DFT results

BEEF-vdW run on Ag3HgRu4O12 [C2/m, no. 12], compare: mixture finished: E_f (BEEF-vdW) = -0.649 eV/atom, σ(ΔE_f) over the BEEF-vdW ensemble = 0.214 eV/atom, spread in the energy relative to the mixture of competing phases = 16 meV/atom, share of ensemble functionals that energetically favor it over the mixture of competing phases = 24 %
BEEF-vdW run on Hf3B [Pnma, no. 62], compare: mixture finished: E_f (BEEF-vdW) = -0.359 eV/atom, σ(ΔE_f) over the BEEF-vdW ensemble = 0.046 eV/atom, spread in the energy relative to the mixture of competing phases = 9 meV/atom, share of ensemble functionals that energetically favor it over the mixture of competing phases = 2 %